First-principles data

Calculations on CaFeIrP2 [I-4m2] with r2SCAN yield an average Bader volume of Ca of 12.5 Å3, an average Bader volume of Fe of 11.7 Å3, an average Bader volume of Ir of 19.6 Å3 and an average Bader volume of P of 17.3 Å3.

With r2SCAN, we obtain for K$_{2}$Li$_{2}$SeS [P4mm, #99] an average Bader volume of K of 22.2 Å3, an average Bader volume of Li of 3.8 Å3, an average Bader volume of Se of 44.5 Å3 and an average Bader volume of S of 41.3 Å3.

With r2SCAN, we obtain for Hf2BiSb [P4mm] an average Bader volume of Hf of 17.8 Å3, an average Bader volume of Bi of 33.0 Å3 and an average Bader volume of Sb of 32.3 Å3.

Calculations on Na2CeCl6 [R-3] with r²SCAN+rVV10 yield an average Bader volume of Na of 9.2 Å3, an average Bader volume of Ce of 17.6 Å3 and an average Bader volume of Cl of 34.4 Å3.

Calculations on the Ba-Rh-In compound BaRh$_{2}$In$_{2}$ [Fddd, #70] with r2SCAN yield an average Bader volume of Ba of 27.5 Å3, an average Bader volume of Rh of 24.7 Å3 and an average Bader volume of In of 23.5 Å3.

With r2SCAN, we obtain for the strontium platinum antimonide SrPt$_{3}$Sb$_{2}$ [C2/m, #12] an average Bader volume of Sr of 18.4 Å3, an average Bader volume of Pt of 23.0 Å3 and an average Bader volume of Sb of 21.2 Å3.

With r2SCAN, we obtain for the yttrium rhodium zinc germanide YRhZnGe$_{2}$ [I-4m2, #119] an average Bader volume of Y of 15.8 Å3, an average Bader volume of Rh of 20.0 Å3, an average Bader volume of Zn of 13.1 Å3 and an average Bader volume of Ge of 19.4 Å3.

Calculations on the cesium chromium fluoride CsCrF$_{6}$ [R-3m, #166] with r²SCAN+U yield an average Bader volume of Cs of 35.2 Å3, an average Bader volume of Cr of 5.7 Å3 and an average Bader volume of F of 16.5 Å3.

Calculations on C12H9InO6 [Pmc21] with r²SCAN+rVV10 yield an average Bader volume of In of 11.7 Å3, an average Bader volume of H of 4.8 Å3, an average Bader volume of C of 9.6 Å3 and an average Bader volume of O of 15.8 Å3.

Calculations on the Hf-Ni-Ag compound Hf$_{2}$Ni$_{2}$Ag [P4/mbm, #127] with r2SCAN yield an average Bader volume of Hf of 13.8 Å3, an average Bader volume of Ni of 16.2 Å3 and an average Bader volume of Ag of 20.3 Å3.

Calculations on the Sc-Zr-Al compound ScZr$_{9}$Al$_{2}$ [P4/mmm, #123] with r2SCAN yield an average Bader volume of Sc of 13.3 Å3, an average Bader volume of Zr of 22.1 Å3 and an average Bader volume of Al of 24.9 Å3.

Calculations on C$_{6}$H$_{8}$IN$_{3}$O$_{2}$ [P-1, #2] with r²SCAN+rVV10 yield an average Bader volume of C of 8.6 Å3, an average Bader volume of H of 5.8 Å3, an average Bader volume of O of 16.0 Å3, an average Bader volume of N of 11.4 Å3 and an average Bader volume of I of 45.9 Å3.

With r2SCAN, we obtain for the Cr-Rh-Ir compound Cr$_{2}$Rh$_{3}$Ir$_{3}$ [Pm, #6] an average Bader volume of Cr of 9.1 Å3, an average Bader volume of Rh of 14.1 Å3 and an average Bader volume of Ir of 16.1 Å3.

Calculations on the rhodium lead selenide Rh$_{3}$Pb$_{2}$Se$_{2}$ [R-3m, #166] with r2SCAN yield an average Bader volume of Rh of 17.2 Å3, an average Bader volume of Pb of 21.9 Å3 and an average Bader volume of Se of 22.5 Å3.

With r2SCAN, we obtain for WCoNi [Imm2] an average Bader volume of W of 14.2 Å3, an average Bader volume of Co of 11.3 Å3 and an average Bader volume of Ni of 11.4 Å3.

Calculations on the Mg-Rh-Ir-Zn compound Mg$_{2}$RhIr$_{2}$Zn$_{5}$ [P4/mbm, #127] with r2SCAN yield an average Bader volume of Mg of 6.0 Å3, an average Bader volume of Rh of 19.9 Å3, an average Bader volume of Ir of 25.2 Å3 and an average Bader volume of Zn of 14.4 Å3.